| Compound | Space group | Theory | Result |
|---|---|---|---|
| CuGe2Ti | P4/nmm, #129 | r2SCAN meta-GGA | conventional cell volume 119.0 Å³; number of formula units Z 2 |
| Co2O5Rb3 | C2/m, #12 | r2SCAN+U | conventional cell volume (40 atoms) 731.2 Å³ |
| LiNi2O4V | Cmmm, #65 | r2SCAN+U | conventional cell volume 145.6 Å³; number of atoms in the cell 16 |
| GaO4Sc2 | Immm, #71 | r2SCAN meta-GGA | conventional cell volume (Z = 2) 172.8 Å³ |
| IrCu2Ga | P4/mmm | HSE06 hybrid DFT | conventional cell volume (4 atoms) 51.88 Å³ |
| AgAuBa2Sb2 | P-6m2, #187 | GGA-PBEsol | conventional cell volume (6 atoms) 181.1 Å³ |
| Sr3Y2Sb4 | Pmc21 | r2SCAN meta-GGA | conventional cell volume 2488 Å³; number of atoms in the cell 72 |
| In3AlGaP5 | Pm | GFN1-xTB (tight binding) | conventional cell volume 488.1 Å³; number of atoms in the cell 20; volume per atom 24.41 Å³ |